Ge11C3 in Cm was studied in PBEsol, where its cell volume (28 atoms) equals 490.9 Å³.
hexagonal MoP was studied in PET-OMAD-S (machine-learned potential), where its cell volume (Z = 1) equals 28.15 Å³.
Pb₂ZnF₆ in P4₂/ncm was studied in r2SCAN, where its cell volume equals 508.0 Å³ and its number of formula units Z equals 4.
Within r2SCAN+rVV10, CsNaGa2I8 in R-3 is found to have a cell volume (hexagonal axes, 36 atoms) of 1467 Å³.
MgTiO3 in R32 was studied in PBEsol, where its cell volume (hexagonal axes) equals 304.8 Å³ and its number of atoms in the cell equals 30.
Within r2SCAN, Ni₉Al₂Ga in P4/mmm is found to have a cell volume of 132.0 Å³ and a number of formula units Z of 1.
CdHg₂ZnTe₄ in R3m was studied in PET-OMAD-S (machine-learned potential), where its cell volume (hexagonal axes) equals 788.6 Å³, its number of formula units Z equals 3 and its volume per atom equals 32.86 Å³.
Within r2SCAN, TiWIr2Pt2Zn2 in P-4m2 is found to have a cell volume of 116.2 Å³ and a number of atoms in the cell of 8.